DFT results

Task: estimate the r²SCAN+rVV10 result for glassy 49.2Ga2O3-12.1In2O3-21ZnO-17.7SiO2 (mol%) (remark: a learned potential made the glass).
Answer: cv (harmonic, 100 K) 0.205 J/g·K, cv (harmonic, 150 K) 0.301 J/g·K, cv (harmonic, 200 K) 0.376 J/g·K, cv (harmonic, 250 K) 0.434 J/g·K, cv (harmonic, 300 K) 0.478 J/g·K and cv (harmonic, 400 K) 0.537 J/g·K

Task: estimate the r²SCAN result for SmFeAl4 [Pmma].
Answer: shear modulus of elasticity 67 GPa and tensile modulus 161 GPa

Q: What does r²SCAN with HSE06 band edges give for substitutional cobalt on the molybdenum site (Co_Mo) in ErMoO4F [P2_1/c] (remark: 4f levels left out)?
A: The trap level Et − Ev (-2/-3) is 4.55 eV and the trap depth Ec − Et (-2/-3) is 0.69 eV.

Q: What does r²SCAN give for YNbSn [P4/nmm]?
A: The reflectance trough wavelength is 620 nm and the reflectance at the dip is 48 %.

Task: estimate the r²SCAN+rVV10 result for C42H18F8O4 [P-1].
Answer: hole mass mh at 6 degrees from [1−10] 39 m_e

Q: What does r²SCAN+rVV10 give for Li2CeBr6 [P-31m]?
A: The electron occupation of the 5d subshell per cerium atom is 2.0, the electron occupation of the 4f subshell per cerium atom is 1.0, the mean energy of the filled cerium 4f states measured from the valence band edge is -0.57 eV, the electron occupation of the 4p subshell per bromine atom is 5.4 and the mean energy of the filled bromine 4p states measured from the valence band edge is -1.12 eV.

Q: What does r²SCAN+rVV10 give for glassy 53.8In2O3-30.8ZnO-15.4SnO2 (mol%) (remark: a learned potential made the glass)?
A: The cv (harmonic, 500 K) is 0.434 J/g·K and the cv (harmonic, 600 K) is 0.446 J/g·K.

Task: estimate the HSE06 + spin-orbit coupling result for InP/In0.75Al0.25As, strained to InAs0.125P0.875 (001).
Answer: conduction band lineup (second layer measured from the first layer) -0.125 eV, valence band lineup (first layer measured from the second layer) -0.346 eV, theoretical energy gap of the first layer 1.343 eV and theoretical energy gap of the second layer 0.872 eV

Q: What does LDA give for Al2B4As3PSb2 [Cm] (remark: doubtful: it includes the strain energy of another functional's geometry)?
A: The formation energy per atom is 0.08 eV atom⁻¹.

Q: What does HSE06 give for YInVCl6 [P-31c]?
A: The theoretical minimum direct band gap is 3.90 eV.

Task: estimate the r²SCAN shifted to the HSE06 gap result for LiIn5O8 [F-43m].
Answer: absorption coefficient at 589 nm from direct transitions 0.00 per μm and limiting efficiency of a 0.5-micrometre-thick solar cell based on the direct absorption spectrum 8.0 %

Task: estimate the r²SCAN with HSE06's shift result for glassy As30Ge24Te26S20 (remark: a learned potential made the glass).
Answer: refractive index (1550 nm) 3.608

Task: estimate the r²SCAN result for Mn2Ga2Ge [C2/m].
Answer: DOS(EF) 0.34 per eV per atom

Task: estimate the r²SCAN result for BiScNbO6 [P42nm].
Answer: Im ε_inter at ħω = 0.5 eV 11, Im ε_inter at ħω = 0.75 eV 3.0, Im ε_inter at ħω = 1 eV 0.18, Im ε_inter at ħω = 1.25 eV 0.07, Im ε_inter at ħω = 1.5 eV 0.37 and Im ε_inter at ħω = 2 eV 3.3

Q: What does HSE06 give for Zn3MoN4 [I-42m]?
A: The lowest zone-center optical phonon frequency (negative if imaginary) is 150.4 cm⁻¹.

Q: What does r²SCAN+rVV10 with HSE06 band edges give for SrNb4O6(001) deposited on KPrTe2(10-14) (remark: this method failed a lab check: a barrier's change between two metals on one substrate; 4f levels left out)?
A: The electron injection barrier is 0.914 eV and the hole injection barrier is 0.687 eV.